First-principles data

## a-As0.14Te0.27Se0.59
r²SCAN+rVV10 results
remark: a learned potential made the glass
vibrational entropy (300 K): 5.51 k_B per atom
vibrational zero-point energy: 22.3 meV/atom

## a-Ge0.28Si0.36Se0.36
r²SCAN+rVV10 results
remark: a learned potential made the glass
vibrational entropy (300 K): 3.80 k_B per atom
vibrational zero-point energy: 40.2 meV/atom

## Fe0.66B0.12P0.22 metallic glass
r2SCAN results
remark: a learned potential made the glass
vibrational entropy (300 K): 3.04 k_B per atom
vibrational zero-point energy: 48.5 meV/atom

## a-Si-N-H (34 at.% N and 14 at.% H, balance Si, ρ = 2.393 g/cm³)
r²SCAN+rVV10 results
remark: a learned potential made the glass
vibrational entropy (300 K): 1.48 k_B per atom
vibrational zero-point energy: 112 meV/atom

## amorphous Zr61Hf39 oxide
r²SCAN+rVV10 results
remark: a learned potential made the glass
vibrational entropy (300 K): 2.32 k_B per atom
vibrational zero-point energy: 68.0 meV/atom

## a-Al0.53La0.47O1.5
r²SCAN+rVV10 results
remark: a learned potential made the glass
vibrational entropy (300 K): 2.41 k_B per atom
vibrational zero-point energy: 71.4 meV/atom

## a-SiSrOxNy (Si:Sr = 84:16, O:N = 26:74)
r²SCAN+rVV10 results
remark: a learned potential made the glass
vibrational entropy (300 K): 1.59 k_B per atom
vibrational zero-point energy: 102 meV/atom

## a-Hf0.69Al0.18Ti0.13O1.91
r²SCAN+rVV10 results
remark: a learned potential made the glass
vibrational entropy (300 K): 2.25 k_B per atom
vibrational zero-point energy: 72.2 meV/atom

## amorphous Hf48Sc23Al19La10 oxide
r²SCAN+rVV10 results
remark: a learned potential made the glass
vibrational entropy (300 K): 2.31 k_B per atom
vibrational zero-point energy: 70.0 meV/atom

## amorphous Ge16Se75S9
r²SCAN+rVV10 results
remark: a learned potential made the glass
vibrational entropy (300 K): 4.94 k_B per atom
vibrational zero-point energy: 28.4 meV/atom

## a-In0.62Ge0.18Sn0.13Zn0.07O1.62
r²SCAN+rVV10 results
remark: a learned potential made the glass
vibrational entropy (300 K): 2.59 k_B per atom
vibrational zero-point energy: 64.9 meV/atom

## a-Sn0.15Ge0.14Te0.71
r²SCAN+rVV10 results
remark: a learned potential made the glass
vibrational entropy (300 K): 5.99 k_B per atom
vibrational zero-point energy: 17.7 meV/atom

## W0.58Ir0.25Fe0.17 metallic glass
r2SCAN results
remark: a learned potential made the glass; some cells are partly ordered
vibrational entropy (300 K): 4.49 k_B per atom
vibrational zero-point energy: 26.9 meV/atom

## a-Ge0.28As0.41Te0.24Se0.07
r²SCAN+rVV10 results
remark: a learned potential made the glass
vibrational entropy (300 K): 4.93 k_B per atom
vibrational zero-point energy: 25.7 meV/atom

## Zr0.65Ni0.35 metallic glass
r2SCAN results
remark: a learned potential made the glass
vibrational entropy (300 K): 4.52 k_B per atom
vibrational zero-point energy: 26.2 meV/atom

## a-Al0.87Mg0.13O1.435
r²SCAN+rVV10 results
remark: a learned potential made the glass
vibrational entropy (300 K): 1.60 k_B per atom
vibrational zero-point energy: 89.5 meV/atom

## amorphous Ta57Al43 oxide
r²SCAN+rVV10 results
remark: a learned potential made the glass
vibrational entropy (300 K): 2.14 k_B per atom
vibrational zero-point energy: 78.8 meV/atom

## a-Al0.4Si0.3Y0.3O1.65
r²SCAN+rVV10 results
remark: a learned potential made the glass
vibrational entropy (300 K): 1.90 k_B per atom
vibrational zero-point energy: 86.8 meV/atom

## Zr0.62Si0.38 metallic glass
r2SCAN results
remark: a learned potential made the glass
vibrational entropy (300 K): 3.62 k_B per atom
vibrational zero-point energy: 37.8 meV/atom

## amorphous Co57P25Ta18
r2SCAN results
remark: a learned potential made the glass
vibrational entropy (300 K): 3.44 k_B per atom
vibrational zero-point energy: 41.1 meV/atom

## Ni0.54Ti0.27Mo0.19 metallic glass
r2SCAN results
remark: a learned potential made the glass
vibrational entropy (300 K): 3.74 k_B per atom
vibrational zero-point energy: 34.6 meV/atom

## a-C-H-Si (26 at.% H and 13 at.% Si, balance C, ρ = 2.072 g/cm³)
r²SCAN+rVV10 results
remark: a learned potential made the glass
vibrational entropy (300 K): 0.864 k_B per atom
vibrational zero-point energy: 183 meV/atom

## a-SiYBOxNy (Si:Y:B = 45:35:20, O:N = 80:20)
r²SCAN+rVV10 results
remark: a learned potential made the glass
vibrational entropy (300 K): 1.90 k_B per atom
vibrational zero-point energy: 95.3 meV/atom

## a-AlSiOxNy (Al:Si = 74:26, O:N = 89:11)
r²SCAN+rVV10 results
remark: a learned potential made the glass
vibrational entropy (300 K): 1.55 k_B per atom
vibrational zero-point energy: 95.8 meV/atom

## a-Hf0.69Lu0.24Zr0.07O1.88
r²SCAN+rVV10 results
remark: a learned potential made the glass
vibrational entropy (300 K): 2.55 k_B per atom
vibrational zero-point energy: 65.3 meV/atom

## a-Ti0.53Ta0.3Nb0.11Si0.06O2.205
r²SCAN+rVV10 results
remark: a learned potential made the glass
vibrational entropy (300 K): 2.16 k_B per atom
vibrational zero-point energy: 75.4 meV/atom

## amorphous Ba37Zr32La31 oxide
r²SCAN+rVV10 results
remark: a learned potential made the glass
vibrational entropy (300 K): 3.18 k_B per atom
vibrational zero-point energy: 51.4 meV/atom

## amorphous Si73Al27 oxynitride with 21% N
r²SCAN+rVV10 results
remark: a learned potential made the glass
vibrational entropy (300 K): 1.55 k_B per atom
vibrational zero-point energy: 103 meV/atom

## a-Si0.59B0.31Ti0.1O1.845
r²SCAN+rVV10 results
remark: a learned potential made the glass; the cells have voids
vibrational entropy (300 K): 1.74 k_B per atom
vibrational zero-point energy: 109 meV/atom

## amorphous Pb40Bi35Ga25 oxide
r²SCAN+rVV10 results
remark: a learned potential made the glass
vibrational entropy (300 K): 3.57 k_B per atom
vibrational zero-point energy: 50.6 meV/atom

## a-Si-H-C (34 at.% H and 10 at.% C, balance Si, ρ = 2.097 g/cm³)
r²SCAN+rVV10 results
remark: a learned potential made the glass; the alloy has partly unmixed
vibrational entropy (300 K): 1.79 k_B per atom
vibrational zero-point energy: 139 meV/atom

## amorphous Zr67Al33 oxynitride with 49% N
r²SCAN+rVV10 results
remark: a learned potential made the glass
vibrational entropy (300 K): 2.06 k_B per atom
vibrational zero-point energy: 75.6 meV/atom